Computed values

We ran r2SCAN with HSE06 band edges on an O-site vacancy in HfZrO4 (hafnium zirconium oxide) (P-4m2, No. 115) (Wyckoff site 2g, x = 0, y = 0.5, z = 0.2, growth conditions minimizing the defect's E_form) (remark: further charges may be stable) and found that its formation energy with the Fermi level at midgap is -2.17 eV.

We ran r2SCAN with HSE06 band edges on N on Se's site in Ag2PSe3 (P212121) (site 4a at 0.24 0.2 0.79, in the growth that favours it most) (remark: further charges may be stable) and found that its formation energy with the Fermi level at midgap is 2.21 eV.